DFT results

Al<sub>2</sub>S<sub>2</sub>Se (space group Immm) / rev-vdW-DF2 / volume 19.5 Å³/atom
lanthanum tin oxide La<sub>3</sub>SnO<sub>6</sub> (space group Cmc2<sub>1</sub>) / r²SCAN / volume 16.5 Å³/atom
titanium molybdenum carbide TiMoC<sub>2</sub> (space group P6<sub>3</sub>/mmc) / r²SCAN / volume 10.1 Å³/atom
TaP (space group I41md), -1.6% biaxial strain in the (001) plane / r²SCAN / volume 15.5 Å³/atom